Simulation summary

Task: estimate the r²SCAN+D3(BJ) result for a sheet of ZrTi3Te8 (R-3m) (3 layers).
Answer: cleaving energy 0.39 J/m²

Q: What does r²SCAN+rVV10 give for a sheet of SnTe (Pnma) (1 layer)?
A: The cleaving energy is 0.46 J/m².

Q: What does r²SCAN+D3(BJ) give for a 2D sheet of Sn4HfSSe9 (Cm) (1 layer thick)?
A: The cleaving energy is 0.31 J/m².

Task: estimate the rVV10 result for a 2D sheet of 2H-niobium ditelluride (P6_3/mmc) (1 layer thick).
Answer: cleaving energy 0.53 J/m²